r2SCAN predicts that tetragonal As2CuTh (#129) has a density ρ of 9.15 g/cm3, an E_compound − E_competing phases of 37 meV atom⁻¹, an E_coh of 4.80 eV per atom and a DOS at the Fermi level of 0.27 per eV per atom.
RS-DDH predicts that KCuH2 (C2/m) (+3% uniaxial strain along [001], other dimensions held) has a calculated energy band gap of 2.91 eV.
r²SCAN+rVV10 predicts that CdZn2Se3 (Cc) has a C11 of 101 GPa, a C12 of 47.8 GPa, a C13 of 39.9 GPa, a C22 of 102 GPa, a C23 of 40.5 GPa and a C33 of 105 GPa.
r²SCAN+rVV10 shifted to the HSE06 gap predicts that TlHfPS5 (P-1) has a photon energy at which the direct absorption coefficient reaches 1 μm⁻¹ of 3.05 eV, a calculated excess of the optical onset over the energy gap of 0.36 eV, a photon energy at which the direct absorption coefficient reaches 10 μm⁻¹ of 3.34 eV, a coefficient of direct absorption for 589 nm light of 0.00 per μm and an ideal solar conversion efficiency of a 0.5 micron thick PV cell without phonon-assisted absorption of 3.7 %.
HSE06 predicts that the Si-Si pair (Si(Al)–Si(Al)) in AlN (remark: at or just beyond a band edge in HSE06) has an E(0/−2) - E_VBM of 5.68 eV and an E_CBM - E(0/−2) of -0.08 eV.
LDA predicts that tetragonal Al6LaMn (#123) has a frequency of the lowest Γ-point optical mode (negative values denote imaginary frequencies) of 86.84 cm⁻¹.
PBEsol gives tetragonal AgNi5 (#123) a frequency of the lowest Γ-point optical mode (negative values denote imaginary frequencies) of 90.36 cm⁻¹.
r2SCAN predicts that tetragonal CoMgPd6 (#123) has an orbital-resolved DOS at EF for Co 3d (eV⁻¹ per Co atom) of 1.23 and an orbital-resolved DOS at EF for Pd 4d (eV⁻¹ per Pd atom) of 0.94.
r2SCAN predicts that tetragonal AgAlTi2 (#123) has an orbital-resolved DOS at EF for Ti 3d (eV⁻¹ per Ti atom) of 0.88, an orbital-resolved DOS at EF for Ag 4d (eV⁻¹ per Ag atom) of 0.091 and an orbital-resolved DOS at EF for Al 3p (eV⁻¹ per Al atom) of 0.27.
r2SCAN gives cubic AlIrTiV (#216) a B0 of 193 GPa.
r2SCAN predicts that tetragonal Ga2Y3Zn (#139) (-1.5% biaxial strain in the (001) plane) has a lattice strain perpendicular to the (001) planes of 1.755 %.
r2SCAN gives tetragonal C2CeO6 (#122) an E_hull of 0.0 meV atom⁻¹, an E_coh of 6.18 eV per atom and a density ρ of 4.13 g/cm3.